{"formula": "CaPt2Ga2", "sg": "I4/mmm", "xc": "DFT (PBE)", "formation energy from the elements [eV/atom]": -0.82}
{"formula": "RbPb2ClF4", "sg": "P4/mmm", "xc": "HSEsol", "formation energy from the elements [eV/atom]": -2.29}
{"formula": "LaIn2", "sg": "P63/mmc", "xc": "r2SCAN meta-GGA", "remark": "doubtful", "formation energy from the elements [eV/atom]": -0.66}
{"formula": "CsAlF4", "sg": "I41/a", "xc": "r2SCAN meta-GGA", "formation energy from the elements [eV/atom]": -3.58}
{"formula": "ordered In0.25Ga0.75Sb", "sg": "P-4m2", "xc": "DFT-LDA", "formation energy from the elements [eV/atom]": -0.12}
{"formula": "CrMo3", "sg": "Fm-3m", "xc": "DFT (PBEsol)", "formation energy from the elements [eV/atom]": 0.06}
{"formula": "gamma-MoC", "xc": "DFT (PBEsol)", "formation energy from the elements [eV/atom]": -0.22, "measured": "formation enthalpy = -8.4 kJ/mol (simple hexagonal, 298 K)"}
{"formula": "Cs2Rh3Hg3Pb4", "sg": "P6/mmm", "xc": "r2SCAN meta-GGA", "formation energy from the elements [eV/atom]": -0.20}